First-principles data

r2SCAN+rVV10 predicts that Ba5InI4 in I4/m has an interband ε2 (3 eV) of 2.6 and an interband ε2 (5 eV) of 1.6.

r2SCAN predicts that TiIrPdZn in I-4m2 has an interband ε2 (3 eV) of 21 and an interband ε2 (5 eV) of 8.6.

r2SCAN gives Mg2Pd3Ag in P4/mmm an interband ε2 (0.5 eV) of 26, an interband ε2 (0.75 eV) of 24, an interband ε2 (1 eV) of 17, an interband ε2 (1.25 eV) of 13, an interband ε2 (1.5 eV) of 16 and an interband ε2 (2 eV) of 11.

r2SCAN predicts that V3Rh in Immm has an interband ε2 (3 eV) of 26 and an interband ε2 (5 eV) of 10.

r2SCAN gives Cu4AuZn4 in I4/mmm an interband ε2 (0.5 eV) of 58, an interband ε2 (0.75 eV) of 24, an interband ε2 (1 eV) of 11, an interband ε2 (1.25 eV) of 6.6, an interband ε2 (1.5 eV) of 3.7 and an interband ε2 (2 eV) of 4.5.

r2SCAN+rVV10 predicts that Cs3AgPo in P63/m has an interband ε2 (3 eV) of 3.3 and an interband ε2 (5 eV) of 2.8.

r2SCAN predicts that Hf12In3Bi in P4/mmm has an interband ε2 (3 eV) of 14 and an interband ε2 (5 eV) of 8.4.

r2SCAN gives Ti2NiPdCu2In2 in P-4m2 an interband ε2 (0.5 eV) of 27, an interband ε2 (0.75 eV) of 33, an interband ε2 (1 eV) of 41, an interband ε2 (1.25 eV) of 31, an interband ε2 (1.5 eV) of 19 and an interband ε2 (2 eV) of 13.

r2SCAN predicts that Ag6ZnGa8 in R-3 has an interband ε2 (3 eV) of 11 and an interband ε2 (5 eV) of 3.3.

r2SCAN predicts that Sr2Pd6Bi in C2/m has an interband ε2 (3 eV) of 9.0 and an interband ε2 (5 eV) of 5.4.

r2SCAN predicts that ScCo6Si6 in P6/mmm has an interband ε2 (3 eV) of 19 and an interband ε2 (5 eV) of 12.

r2SCAN gives Hf2ZrGe in Cmcm an interband ε2 (3 eV) of 13 and an interband ε2 (5 eV) of 9.1.